Sc4Ir2CuZn (space group R-3m) by r2SCAN → E_hull 7 meV/atom, atomisation energy per atom 5.22 eV atom⁻¹, N(EF) 0.60 per eV per atom, band-structure Sommerfeld coefficient γ_band 11.36 mJ/(mol K²), ρ_calc 8.45 g/cc, ΔEf with SOC -0.753 eV atom⁻¹
Sr₂CrN₃ (space group Cmcm) by r2SCAN → E_hull 104 meV/atom, atomisation energy per atom 4.56 eV atom⁻¹, N(EF) 0.33 per eV per atom, band-structure Sommerfeld coefficient γ_band 4.68 mJ/(mol K²), ρ_calc 4.58 g/cc
NbRh₆Ir₂ (space group C2/m) by r2SCAN → E_hull 65 meV/atom, atomisation energy per atom 6.15 eV atom⁻¹, N(EF) 1.03 per eV per atom, band-structure Sommerfeld coefficient γ_band 21.96 mJ/(mol K²), ρ_calc 14.21 g/cc, ΔEf with SOC -0.231 eV atom⁻¹
Na₆Mg(SO₄)₄ (space group P2₁/c) by r2SCAN → molar heat capacity at constant volume at 50 K 100 J/(mol K), molar heat capacity at constant volume at 100 K 235 J/(mol K), molar heat capacity at constant volume at 200 K 381 J/(mol K), molar heat capacity at constant volume at 298 K 462 J/(mol K), molar heat capacity at constant volume at 600 K 589 J/(mol K), molar heat capacity at constant volume at 1000 K 637 J/(mol K)